Simulation summary

crystal & space group & theory & result \\
\hline
quaternary Heusler MnFeNiGa & F-43m & r²SCAN & mean Bader charge (Mn) 0.52 e; mean Bader charge (Fe) -0.08 e; mean Bader charge (Ni) -0.50 e; mean Bader charge (Ga) 0.06 e \\
orthorhombic YbRhAl & Pnma & r²SCAN & mean Bader charge (Yb) 1.33 e; mean Bader charge (Rh) -2.64 e; mean Bader charge (Al) 1.31 e \\